At the DFT (r2SCAN) level, SrCa2Zn in P4mm shows a resistivity times mean free path along worst axis of 17.9 ×10⁻¹⁶ Ω m².
According to DFT (r2SCAN), HfZr2Ni2Rh2As4 in Pm has a resistivity times mean free path along worst axis of 50.4 ×10⁻¹⁶ Ω m².
At the DFT (r2SCAN) level, Ca3Au2Ge4 in C2/m shows a resistivity times mean free path along worst axis of 45.6 ×10⁻¹⁶ Ω m².
According to DFT (r2SCAN), La2Pt4Ga3Bi in P-4m2 has a resistivity times mean free path along worst axis of 56.7 ×10⁻¹⁶ Ω m².
At the DFT (r2SCAN) level, Mg7Ni2In2 in Immm shows a resistivity times mean free path along worst axis of 16.3 ×10⁻¹⁶ Ω m².
According to DFT (r2SCAN), La4Ag3Zn2 in P-3m1 has a resistivity times mean free path along worst axis of 27.5 ×10⁻¹⁶ Ω m².
According to DFT (r2SCAN), Ag4TeS4 in I4/m has a resistivity times mean free path along worst axis of 34.8 ×10⁻¹⁶ Ω m².
At the DFT (r2SCAN) level, MgHfCoRh in P4mm shows a resistivity times mean free path along worst axis of 65.3 ×10⁻¹⁶ Ω m².
At the DFT (r2SCAN) level, Fe2Sb3Te in Pm shows a resistivity times mean free path along worst axis of 89.7 ×10⁻¹⁶ Ω m² and a spin polarisation of current of -8 %.
According to DFT (r2SCAN), Ni5Cu in Amm2 has a resistivity times mean free path along worst axis of 8.73 ×10⁻¹⁶ Ω m² and a spin polarisation of current of 56 %.
According to DFT (r2SCAN), Zr3NiIr2Zn3 in P-62m has a resistivity times mean free path along worst axis of 19.4 ×10⁻¹⁶ Ω m².
According to DFT (r2SCAN), Sc4PtC2 in Cmcm has a resistivity times mean free path along worst axis of 42.6 ×10⁻¹⁶ Ω m² and a spin polarisation of current of -18 %.
At the r2SCAN+rVV10 level, Cs3PaPu2Se6 in C2/m shows a resistivity times mean free path along worst axis of 539 ×10⁻¹⁶ Ω m² and a spin polarisation of current of 100 %.
According to DFT (r2SCAN), Ba3Cu4Ga2 in C2/m has a resistivity times mean free path along worst axis of 52.3 ×10⁻¹⁶ Ω m².
At the r2SCAN+rVV10 level, TiTaSe4 in P2/m shows a resistivity times mean free path along worst axis of 205 ×10⁻¹⁶ Ω m².
At the DFT (r2SCAN) level, Sc2FeZn3 in R-3m shows a resistivity times mean free path along worst axis of 16.1 ×10⁻¹⁶ Ω m² and a spin polarisation of current of 47 %.
At the DFT (r2SCAN) level, Hf5TaFe4 in P4/mmm shows a resistivity times mean free path along worst axis of 81.8 ×10⁻¹⁶ Ω m².
At the r2SCAN+rVV10 level, LaPdBi2 in P4/nmm shows a resistivity times mean free path along worst axis of 41.3 ×10⁻¹⁶ Ω m².
At the DFT (r2SCAN) level, W3FeB4 in Pmm2 shows a resistivity times mean free path along worst axis of 28.1 ×10⁻¹⁶ Ω m².
At the DFT (r2SCAN) level, Ta2MnCoIr2Zn2 in P-4m2 shows a resistivity times mean free path along worst axis of 26.0 ×10⁻¹⁶ Ω m² and a spin polarisation of current of 21 %.
According to DFT (r2SCAN), Ca3Cu8Ag in R3m has a resistivity times mean free path along worst axis of 16.1 ×10⁻¹⁶ Ω m².
At the DFT (r2SCAN) level, Sr3Pd2Au2Ge4 in Immm shows a resistivity times mean free path along worst axis of 20.8 ×10⁻¹⁶ Ω m².
According to DFT (r2SCAN), BaInSn in P-6m2 has a resistivity times mean free path along worst axis of 42.8 ×10⁻¹⁶ Ω m².
At the DFT (r2SCAN) level, Zr2Ni3Ga5 in Cmc21 shows a resistivity times mean free path along worst axis of 77.9 ×10⁻¹⁶ Ω m².